DFT results

Q: What does r2SCAN give for Sc6MgIn in P4/mmm?
A: The E_hull is 40 meV atom⁻¹, the E_coh is 3.70 eV/atom, the D(E_F) is 0.87 per eV per atom, the bare Sommerfeld coefficient is 16.32 mJ/(mol K²) and the D_calc is 3.57 g/cm^3.

Q: What does r2SCAN give for AgBiOTe in P4/nmm?
A: The heat capacity at 50 K and constant volume is 48.4 J/(mol K), the heat capacity at 100 K and constant volume is 72.0 J/(mol K), the heat capacity at 200 K and constant volume is 89.2 J/(mol K), the heat capacity at 298 K and constant volume is 94.4 J/(mol K), the heat capacity at 600 K and constant volume is 98.4 J/(mol K) and the heat capacity at 1000 K and constant volume is 99.2 J/(mol K).

Q: What does r2SCAN+rVV10 give for amorphous silicon zirconium oxynitride (Si₀.₈₈Zr₀.₁₂O₀.₃₁₇N₁.₁₂₂) (remark: a learned potential made the glass)?
A: The vibrational entropy at 300 K is 1.38 k_B per atom and the zero-point energy is 105 meV atom⁻¹.

Task: estimate the r2SCAN result for ZrMg₆O₈ in Fm-3m.
Answer: phonon entropy at 50 K 4 J/(mol K), phonon entropy at 100 K 34 J/(mol K), phonon entropy at 200 K 138 J/(mol K), phonon entropy at 298 K 240 J/(mol K), phonon entropy at 600 K 464 J/(mol K) and phonon entropy at 1000 K 646 J/(mol K)

Task: estimate the r2SCAN+rVV10 result for amorphous Si79P21 oxide (remark: a learned potential made the glass).
Answer: vibrational entropy at 300 K 1.71 k_B per atom and zero-point energy 106 meV atom⁻¹

Task: estimate the r2SCAN result for Cu₄Y₃Si₄ in Immm.
Answer: E_hull 0.0 meV atom⁻¹, E_coh 4.93 eV/atom, D(E_F) 0.42 per eV per atom, bare Sommerfeld coefficient 10.9 mJ/(mol K²) and D_calc 5.54 g/cm^3

Task: estimate the r2SCAN result for Ni₂Mg₃Y₃ in C2/m.
Answer: E_hull 56 meV atom⁻¹, E_coh 3.54 eV/atom, D(E_F) 0.80 per eV per atom, bare Sommerfeld coefficient 15.12 mJ/(mol K²) and D_calc 4.14 g/cm^3

Task: estimate the PBEsol+DMFT result for barium chromate(V) (Ba3Cr2O8) in R-3m.
Answer: Sommerfeld coefficient γ 100.03 mJ/(mol K²)

Task: estimate the r2SCAN result for Ag₇Mg₁₂Sr₂ in P-6.
Answer: E_hull 36 meV atom⁻¹, E_coh 2.27 eV/atom, D(E_F) 0.44 per eV per atom, bare Sommerfeld coefficient 21.6 mJ/(mol K²) and D_calc 4.28 g/cm^3

Task: estimate the r2SCAN+U+rVV10 result for Mo₂Cs₃Cl₉ in P6₃/mmc.
Answer: phonon entropy at 50 K 99 J/(mol K), phonon entropy at 100 K 234 J/(mol K), phonon entropy at 200 K 427 J/(mol K), phonon entropy at 298 K 554 J/(mol K), phonon entropy at 600 K 791 J/(mol K) and phonon entropy at 1000 K 969 J/(mol K)

Task: estimate the r2SCAN result for NiCaGe in P4/nmm.
Answer: E_hull 22 meV atom⁻¹, E_coh 4.10 eV/atom, D(E_F) 0.69 per eV per atom, bare Sommerfeld coefficient 4.92 mJ/(mol K²) and D_calc 4.98 g/cm^3

Q: What does PBEsol+DMFT give for Al₄Nb₂Lu in I4/mmm (+2% (001) biaxial strain)?
A: The Sommerfeld coefficient γ is 8.407 mJ/(mol K²).

Task: estimate the r2SCAN result for Cu₂PtPd₂Mn₂ in C2/m.
Answer: E_hull 66 meV atom⁻¹, E_coh 4.38 eV/atom, D(E_F) 0.43 per eV per atom, bare Sommerfeld coefficient 7.07 mJ/(mol K²), D_calc 10.97 g/cm^3 and ΔH_f (incl. SOC) -0.355 eV/atom

Task: estimate the r2SCAN result for Co₉ZrY₂ in R-3m.
Answer: E_hull 87 meV atom⁻¹, E_coh 4.78 eV/atom, D(E_F) 1.14 per eV per atom, bare Sommerfeld coefficient 32.2 mJ/(mol K²) and D_calc 7.81 g/cm^3

Q: What does r2SCAN give for fcc iridium?
A: The London magnetic penetration depth is 22 nm, the superconducting coherence length is 1400 nm, the electronic specific heat coefficient γ including electron-phonon enhancement is 2.9 mJ/(K² mol of formula units), the density of states at the Fermi level for both spins is 0.86 per eV per atom, the Drude plasma frequency is 10.8 eV and the ⟨v_F²⟩^(1/2) is 0.86 ×10⁶ m/s.
As measured, it has a Sommerfeld coefficient of 3.2 mJ/(mol K²) (fcc).

Q: What does r2SCAN give for ScY₃O in Pm-3m?
A: The E_hull is 97 meV atom⁻¹, the E_coh is 5.04 eV/atom, the D(E_F) is 0.87 per eV per atom, the bare Sommerfeld coefficient is 10.25 mJ/(mol K²) and the D_calc is 4.64 g/cm^3.

Task: estimate the PBEsol+DMFT result for Cu₂Ti₂C in R-3m.
Answer: Sommerfeld coefficient γ 7.465 mJ/(mol K²)

Task: estimate the PBEsol+DMFT result for niobium gallium carbide (Nb2GaC) in R3m.
Answer: Sommerfeld coefficient γ 4.508 mJ/(mol K²)

Task: estimate the r2SCAN+rVV10 result for Ag₂Cs₃Br₆ in I4/mmm.
Answer: E_hull 16 meV atom⁻¹, E_coh 2.91 eV/atom, D(E_F) 0.14 per eV per atom, bare Sommerfeld coefficient 3.5 mJ/(mol K²) and D_calc 4.53 g/cm^3

Task: estimate the r2SCAN result for CoZrSiH in P4/nmm.
Answer: E_hull 0.0 meV atom⁻¹, E_coh 5.07 eV/atom, D(E_F) 0.34 per eV per atom, bare Sommerfeld coefficient 3.20 mJ/(mol K²) and D_calc 6.49 g/cm^3

Task: estimate the r2SCAN result for Ir2Zn2B in Cmcm.
Answer: E_hull 0.0 meV atom⁻¹, E_coh 5.01 eV/atom, D(E_F) 0.24 per eV per atom, bare Sommerfeld coefficient 2.85 mJ/(mol K²), D_calc 13.81 g/cm^3 and ΔH_f (incl. SOC) -0.316 eV/atom

Task: estimate the r2SCAN result for LaSrGe₄ in I-4m2.
Answer: E_hull 22 meV atom⁻¹, E_coh 4.19 eV/atom, D(E_F) 0.33 per eV per atom, bare Sommerfeld coefficient 4.68 mJ/(mol K²) and D_calc 5.79 g/cm^3

Task: estimate the r2SCAN result for Ir₂BaB₂ in I4/mmm.
Answer: phonon entropy at 50 K 17.0 J/(mol K), phonon entropy at 100 K 50.0 J/(mol K), phonon entropy at 200 K 101.0 J/(mol K), phonon entropy at 298 K 139.0 J/(mol K), phonon entropy at 600 K 217.0 J/(mol K) and phonon entropy at 1000 K 278.0 J/(mol K)

Task: estimate the r2SCAN result for Bi₂Ir₂NbSc in Pmn2₁.
Answer: heat capacity at 50 K and constant volume 50.4 J/(mol K), heat capacity at 100 K and constant volume 103.2 J/(mol K), heat capacity at 200 K and constant volume 135.0 J/(mol K), heat capacity at 298 K and constant volume 142.8 J/(mol K), heat capacity at 600 K and constant volume 147.6 J/(mol K) and heat capacity at 1000 K and constant volume 148.8 J/(mol K)

Q: What does r2SCAN give for Sn₄TiMg in I4/mcm?
A: The E_hull is 131 meV atom⁻¹, the E_coh is 3.30 eV/atom, the D(E_F) is 0.61 per eV per atom, the bare Sommerfeld coefficient is 8.58 mJ/(mol K²), the D_calc is 6.34 g/cm^3 and the ΔH_f (incl. SOC) is -0.059 eV/atom.

Q: What does r2SCAN give for Pt₄Mg₃Y₂ in P2₁/c?
A: The E_hull is 26 meV atom⁻¹, the E_coh is 5.04 eV/atom, the D(E_F) is 0.37 per eV per atom, the bare Sommerfeld coefficient is 7.83 mJ/(mol K²), the D_calc is 9.76 g/cm^3 and the ΔH_f (incl. SOC) is -0.987 eV/atom.

Task: estimate the r2SCAN result for Zn₄Sr₃Ba₂ in P2₁/c.
Answer: E_hull 40 meV atom⁻¹, E_coh 1.85 eV/atom, D(E_F) 0.84 per eV per atom, bare Sommerfeld coefficient 17.82 mJ/(mol K²) and D_calc 4.05 g/cm^3

Task: estimate the PBEsol+DMFT result for Ni₂Au₂AsP in P4mm.
Answer: Sommerfeld coefficient γ 8.802 mJ/(mol K²)

Task: estimate the r2SCAN+rVV10 result for Ba2OTe in P4/nmm.
Answer: heat capacity at 50 K and constant volume 48.4 J/(mol K), heat capacity at 100 K and constant volume 73.2 J/(mol K), heat capacity at 200 K and constant volume 90.0 J/(mol K), heat capacity at 298 K and constant volume 94.8 J/(mol K), heat capacity at 600 K and constant volume 98.4 J/(mol K) and heat capacity at 1000 K and constant volume 99.2 J/(mol K)

Task: estimate the r2SCAN result for Y₆SiP₂S₃ in C2/m.
Answer: E_hull 12 meV atom⁻¹, E_coh 5.72 eV/atom, D(E_F) 0.25 per eV per atom, bare Sommerfeld coefficient 7.1 mJ/(mol K²) and D_calc 4.42 g/cm^3

Task: estimate the r2SCAN result for NbTaTi₂C₄ in P2/m.
Answer: E_hull 9 meV atom⁻¹, E_coh 7.64 eV/atom, D(E_F) 0.30 per eV per atom, bare Sommerfeld coefficient 5.60 mJ/(mol K²), D_calc 8.12 g/cm^3 and ΔH_f (incl. SOC) -0.866 eV/atom

Task: estimate the r2SCAN result for In₂Sc₆CO in Fm-3m.
Answer: E_hull 0.0 meV atom⁻¹, E_coh 5.19 eV/atom, D(E_F) 0.48 per eV per atom, bare Sommerfeld coefficient 11.4 mJ/(mol K²) and D_calc 4.85 g/cm^3